BeCd3S2Te2 [R3m] | DFT-PBEsol | conventional cell volume (hexagonal axes, Z = 3): 628.2 Å³
Rb3TaTe2Po2 [Fmm2] | WC | unit cell volume: 1355 Å³ | number of atoms in the cell: 32